DFT results

formula  space group  functional  undoped carriers of each sign (900 K) [per cm³]
Cd2ZnSe2S  Cmc2_1  r2SCAN+SOC  2.9e+15